Simulation summary

| Formula | Space group | Method | Imaginary part of the interband dielectric function at 0.5 eV | Imaginary part of the interband dielectric function at 0.75 eV | Imaginary part of the interband dielectric function at 1 eV | Imaginary part of the interband dielectric function at 1.25 eV | Imaginary part of the interband dielectric function at 1.5 eV | Imaginary part of the interband dielectric function at 2 eV |
|---|---|---|---|---|---|---|---|---|
| LaRuSbO | P4/nmm | r²SCAN | 4.9 | 5.7 | 5.4 | 5.7 | 7.5 | 18 |